DFT results

## Ag₃AsSe₄ (P-43m, #215)
r2SCAN+rVV10 results
stiffness coefficient c11: 61.1 GPa
stiffness coefficient c12: 51.3 GPa
stiffness coefficient c44: 14.5 GPa